DFT results

crystal; space group; case; functional; intragranular κ_lat along the a axis (grain size 100 nm) [W/m·K]; phonon thermal conductivity in the b direction inside one 100 nm grain [W/m·K]; lattice contribution to the thermal conductivity along c within one grain of size 100 nm [W/m·K]
Sm₂O₂Te; I4/mmm, No. 139; temp. 300 K; DFT (r2SCAN); 6.4; 6.4; 1.6